DFT results

r2SCAN predicts that ZrCuInGa [Pmmm] has a states at the Fermi level per eV per atom of its element (Zr 4d) of 0.71, a states at the Fermi level per eV per atom of its element (Cu 3d) of 0.11, a states at the Fermi level per eV per atom of its element (In 5s) of 0.016, a states at the Fermi level per eV per atom of its element (In 5p) of 0.18, a states at the Fermi level per eV per atom of its element (Ga 4s) of 0.012 and a states at the Fermi level per eV per atom of its element (Ga 4p) of 0.11. r2SCAN+rVV10 predicts that Sr3SnI2 [C2/c] has a calculated band gap of 0.46 eV. r2SCAN+rVV10 predicts that spinel Lu2MnSe4 (T = 600 K) has a lattice thermal conductivity of 2.1 W/(m K), an isotopically pure lattice thermal conductivity of 2.2 W/(m K), a lattice thermal conductivity in 100 nm grains of 1.4 W/(m K), a lattice thermal diffusivity of 1.4 mm²/s, an isochoric heat capacity of 1.57 MJ/(m³ K) and a heat capacity weighted anharmonic linewidth percent of frequency of 2.9. vdW-DF2 predicts that TiS [P63/mmc] (-3.6% uniaxial strain along [1-100]) has a density of states within about 0.2 eV of the Fermi level of 0.709 states/eV per atom, a mean Fermi velocity of 2.412 10⁵ m/s, an energy relative to the unstrained cell of 7.283 meV/atom and a uniaxial stress, positive in tension of -4.596 GPa. SCAN+rVV10 predicts that trigonal I1 K1 O6 Pt1 [P312] (remark: doubtful) has a hole mass (harmonic mean over directions) of 6.173 m_e. r2SCAN predicts that orthorhombic samarium fluoride SmF3 [Pnma] (T = 600 K) has a frequency below which heat is carried (50%) of 64 cm-1 and a frequency below which heat is carried (90%) of 188 cm-1. r2SCAN gives rhombohedral iron cobalt germanide Fe4CoGe2 [R-3m] a volume of 12.1 Å³ per atom. HSE06 with spin–orbit coupling predicts that orthorhombic Au2 Ca1 Ge1 Se4 [I222] has a undoped conductivity over relaxation time (a, 900 K) of 0.00029 ×10¹⁸ per Ω m s, a undoped conductivity over relaxation time (b, 900 K) of 0.00047 ×10¹⁸ per Ω m s and a undoped conductivity over relaxation time (c, 900 K) of 0.00034 ×10¹⁸ per Ω m s. r2SCAN+D3 predicts that orthorhombic lutetium nickel carbide LuNiC2 [Amm2] has an energy of formation of -0.43 eV per atom. r2SCAN gives rhombohedral intermetallic Mg2Pt3Ga [R-3m] a states at the Fermi level per eV per atom of its element (Pt 5d) of 0.16, a states at the Fermi level per eV per atom of its element (Ga 4s) of 0.060 and a states at the Fermi level per eV per atom of its element (Ga 4p) of 0.22. DD-r2SCANH with spin-orbit coupling predicts that CsTl3Sn4S6 [R3] has an excess of the least direct gap over the band gap by DD-r2SCANH of 0.01 eV. PBEsol predicts that Cs3Cu5O4 [C2/m] has an energy of formation of -0.80 eV per atom. r2SCAN predicts that a (01-13)-oriented trigonal lithium titanium oxide Li2Ti4O9 surface [P-3c1] has a surface energy of 1.14 J/m². r2SCAN predicts that a (001)-oriented monoclinic intermetallic RhPt2Bi4 surface [C2/m] (slab thickness = 6.1 Å) has a mean distance to the nearest neighbour of 2.659 Å, a distance between the film's outermost nuclei of 5.110 Å and a shortest distance between two atoms of 2.605 Å. r2SCAN+rVV10 gives orthorhombic Ge4 Se5 Sn1 [Pnma] a calculated band gap of 1.07 eV. r2SCAN gives the Co 2p level in rhombohedral intermetallic TaCo3 [R-3m] (reference: CoTe2, in space group 164) a binding energy from the Fermi level of 778.03 eV, a binding energy shift of -0.03 eV, an initial state part of the shift of 0.32 eV and a screening part of the shift of -0.35 eV. HSE06 with spin–orbit coupling gives AlSb/In0.625Al0.375As0.8125Sb0.1875 (substrate: InAs(110)) an electron barrier from the first layer into the second of -0.909 eV, a hole barrier from the first layer into the second of 0.231 eV, a calculated first layer's gap of 1.362 eV and a calculated second layer's gap of 0.684 eV. r2SCAN+rVV10 predicts that glassy Si20.7Sr12.2Al7.7O48.2N11.3 (remark: a learned potential made the glass) has a density of 3.31 g/cm³. r2SCAN with HSE06 band edges gives the chromium vacancy in tetragonal strontium chromium oxide SrCrO4 [I41/a] a transition level above valence band (+3/+2) of 0.61 eV, a transition level below conduction band (+3/+2) of 3.24 eV, a transition level above valence band (+2/+1) of 1.06 eV, a transition level below conduction band (+2/+1) of 2.79 eV, a transition level above valence band (+1/0) of 3.04 eV and a transition level below conduction band (+1/0) of 0.81 eV. r2SCAN+rVV10 shifted to the HSE06 gap gives triclinic C10H8AgCuN5O8 [P-1] an onset of direct absorption at 1 per μm of 3.32 eV, a calculated onset above band gap of 0.34 eV, an onset of direct absorption at 10 per μm of 4.82 eV, a direct absorption at 589 nm of 0.00 per μm and an efficiency of an ideal solar cell 0.5 μm thick by direct absorption of 2.3 %. HSE06 predicts that 10H-ZnS has a lattice thermal conductivity along a at 300 K by the Boltzmann equation in HSE06 of 29.93 W/(m K), a lattice thermal conductivity along b at 300 K by the Boltzmann equation in HSE06 of 29.93 W/(m K), a lattice thermal conductivity along c at 300 K by the Boltzmann equation in HSE06 of 22.40 W/(m K), a free path beyond which half of the heat is carried at 300 K by the Boltzmann equation in HSE06 of 329.3 nm, a mean lattice thermal conductivity with one isotope of each element at 300 K by the Boltzmann equation in HSE06 of 29.79 W/(m K) and a share of the heat-carrying phonons' scattering that is by four-phonon collisions at 300 K by the Boltzmann equation in HSE06 of 15.7 %. In the lab, ZnS (cubic, F-43m) shows a thermal conductivity of 27 W/(m K) (single crystal, undoped). In the lab, ZnS (wurtzite, P63mc) shows a thermal conductivity of 27 W/(m K) (in the basal plane). r2SCAN predicts that rhombohedral calcium magnesium zirconium oxide Ca3MgZrO6 [R-3c] has a net moment of 0.00 μB per atom. PBEsol gives a neutral sulfur antisite on the tungsten site in trigonal tungsten tin sulfide WSnS4 [P-3m1] (48-atom host supercell, chemical potentials taken from the elemental phases) (remark: doubtful: it includes the strain energy of another functional's geometry) a defect formation energy of 5.39 eV. r2SCAN predicts that tetragonal intermetallic Ba5Pt2In [I4/mcm] has a nearest neighbours (Pt–Pt) of 2.94 Å, a nearest neighbours (Ba–Pt) of 3.32 Å and a nearest neighbours (Ba–In) of 3.72 Å. r2SCAN gives Y3SbO7 [Cmcm] a volume of 13.2 Å³ per atom. HSE06 with spin–orbit coupling gives holes in the valence band of hexagonal C1 Mg1 N2 [P63/mmc] a highest power factor over relaxation time (300 K) of 14 ×10¹⁰ W/(m K² s), a highest power factor over relaxation time (600 K) of 39 ×10¹⁰ W/(m K² s) and a highest power factor over relaxation time (900 K) of 62 ×10¹⁰ W/(m K² s). r2SCAN gives orthorhombic intermetallic Ca2Au7 [Cmcm] a calculated band gap with spin-orbit coupling of 0.00 eV. r2SCAN+rVV10 predicts that the Nb (110)/BeO (10-10) interface, lattice match 2 has a shortest distance across of 2.38 Å and an interface dipole of 1.21 eV. r2SCAN predicts that P2O5 [Fdd2] (at 300 K) has a cubic forces at classical thermal displacements percent of harmonic of 13. r2SCAN gives Mg4Pt3 [R-3m] a mean Bader basin volume (Mg) of 5.9 Å³ and a mean Bader basin volume (Pt) of 32.6 Å³. r2SCAN predicts that rhombohedral B1 Be6 N4 [R3m] has an energy of formation of -0.96 eV per atom. r2SCAN with HSE06 band edges predicts that the silicon vacancy in monoclinic Ge7 Si9 [Pm] (on the 1a site, fractional coordinates 0.13, 0, 0.12) has a zero phonon line (hole capture at charge -2) of 0.78 eV, a relaxation energy (hole capture at charge -2) of 0.14 eV, a mean phonon energy (hole capture at charge -2) of 20 meV, a lower bound on the Huang Rhys factor (hole capture at charge -2) of 6.9, a classical barrier to nonradiative capture (hole capture at charge -2) of 0.75 eV and an emission peak if radiative (hole capture at charge -2) of 0.65 eV.